| formula | space group | case | method | remark | result |
|---|---|---|---|---|---|
| CsAlF4·2H2O | C2/c | 300 K | r²SCAN | - | median mean free path of heat-carrying phonons 2.8 nm; v_median of heat-carrying phonons 1.7 km/s |
| Cu2ZnI4 | P-42m | - | r²SCAN | without LO-TO splitting | ω_max(Γ) 171 cm^-1 |
| Ag1 Al1 O6 Si2 | C2/c | - | HSE | - | ΔH_f -2.51 eV per atom |
| amorphous Si–Te–Se (17 at.% Si, 70 at.% Te and 13 at.% Se) | - | - | r2SCAN+rVV10 | a learned potential made the glass; this method failed its lab check; its conductivities tend to be low | Allen-Feldman thermal conductivity at 300 K 0.118 W/(m K); D_th at 300 K 0.107 mm²/s |
| Al5 S12 Y3 | Ia-3d | - | r²SCAN | - | distance to the convex hull 0.0 meV atom⁻¹; energy of cohesion 4.98 eV per atom; ρ 3.18 g/cc |
| Ca1 Ni5 P2 | Immm | - | r²SCAN | - | CIELAB lightness L* 77; CIELAB a* (+ red, − green) 2; b* 3 |
| O9 Sr3 W2 | C2/c | Va_O defect, at (0.16, 0.01, 0.41), Wyckoff 8f, defect E_form minimized over allowed chemical potentials | r2SCAN with HSE06 band edges | further charges may be stable | formation energy in the +2 charge state with the Fermi level at the valence band maximum -5.68 eV; formation energy in the +1 charge state with the Fermi level at the valence band maximum -2.26 eV; formation energy in the 0 charge state with the Fermi level at the valence band maximum 1.95 eV |
| Na1 P2 S6 Sc1 | P-31c | - | r²SCAN | - | G-modulus 12 GPa; E 30 GPa |
| Co1 S6 Ta2 | C2/m | - | r2SCAN+rVV10 | - | first-order pressure coefficient of the electronic gap -17.9 meV/GPa; computed V(dE_g/dV) 0.57 eV; computed volume deformation potential of the minimum direct band gap 0.54 eV; volume scaling exponent of the magnetic moment 0.08; bulk modulus 32.0 GPa |
| Ag2 Au1 Ca3 | Cmmm | - | r²SCAN | - | unscreened free-carrier plasma energy ħω_p 6.09 eV; lowest of the three principal unscreened plasma energies 5.97 eV; energy of the lowest plasmon mode 10.31 eV; −ε_1/ε_2 at 633 nm 0.78; percentage of solar radiation absorbed by an opaque slab 30 %; visible light transmittance of a 10 nm film 48 % |
| CuFeICl3 | P1 | - | r2SCAN+U+rVV10 | - | density of states effective mass for electrons 11 mₑ; effective density of states in the conduction band at 300 K 9.1e+20 cm⁻³; energy difference from the first conduction band to the next with the same spin 0.07 eV; hole eff. mass 6.7 mₑ; density-of-states mass m_d* for holes 8.7 mₑ; valence band effective density of states N_v at 300 K 6.4e+20 cm⁻³ |
| TaRhSn | F-43m | holes | HSE06 + spin-orbit coupling | - | peak thermoelectric power factor per relaxation time at 300 K 27 ×10¹⁰ W/(m K² s); peak thermoelectric power factor per relaxation time at 600 K 86 ×10¹⁰ W/(m K² s); peak thermoelectric power factor per relaxation time at 900 K 130 ×10¹⁰ W/(m K² s) |